Calculated properties

We ran r2SCAN+rVV10 on WSSe on WTeSe and found that its interlayer binding energy is 17.7 meV/Å^2, its interfacial distance is 3.54 Å and its interfacial dipole step ΔV is -0.0337 eV. We ran r2SCAN+rVV10 on antimonene/HgI$_2$ bilayer and found that its interlayer binding energy is 9.58 meV/Å^2, its interfacial distance is 3.717 Å and its interfacial dipole step ΔV is -0.103 eV. We ran r2SCAN+rVV10 on antimonene/WS$_2$ bilayer and found that its interlayer binding energy is 13.64 meV/Å^2, its interfacial distance is 3.638 Å and its interfacial dipole step ΔV is -0.019 eV. When WTe2 on SnS is calculated with r2SCAN+rVV10, the interlayer binding energy is 19.23 meV/Å^2, the interfacial distance is 3.59 Å and the interfacial dipole step ΔV is -0.10 eV. We ran r2SCAN+rVV10 on MoSeTe/MgAl$_2$S$_4$ bilayer and found that its interlayer binding energy is 14.5 meV/Å^2, its interfacial distance is 3.78 Å and its interfacial dipole step ΔV is 0.0603 eV. When In2Se3-tet/MoSeTe bilayer is calculated with r2SCAN+rVV10, the interlayer binding energy is 14.26 meV/Å^2, the interfacial distance is 3.753 Å and the interfacial dipole step ΔV is 0.04 eV.